Simulation summary

We ran WC on hexagonal MnAl2Ga in P6_3/mmc (spins up-down-up-down) (remark: doubtful: it includes the strain energy of another functional's geometry) and found that its energy relative to the parallel start is 3.707 meV per Mn atom.